Crystal; Symmetry; Theory; Result
tetragonal Hf4 Rh1 Zn3; P4/mmm; r2SCAN; "average Bader volume of Hf 15.7 Å3; average Bader volume of Rh 21.9 Å3; average Bader volume of Zn 18.6 Å3"
monoclinic Ga2 Pd8 Se1; C2/m; r2SCAN; "average Bader volume of Pd 16.3 Å3; average Bader volume of Ga 11.1 Å3; average Bader volume of Se 15.7 Å3"